CsBeAs [P-6m2, No. 187] | vdW-DF3-opt1 | cell volume V (Z = 1) 76.82 Å³